1. BaLaO₂ in P2₁/m, No. 11: r2SCAN ρ_calc 5.61 g/cm3, decomposition energy (negative if stable) 41 meV atom⁻¹, E_coh 5.87 eV atom⁻¹, density of states at the Fermi level 0.05 per eV per atom
2. Pb5Po2Te2 in P4/nmm: r²SCAN+rVV10 ρ_calc 9.03 g/cm3, decomposition energy (negative if stable) 60 meV atom⁻¹, E_coh 3.11 eV atom⁻¹, density of states at the Fermi level 0.22 per eV per atom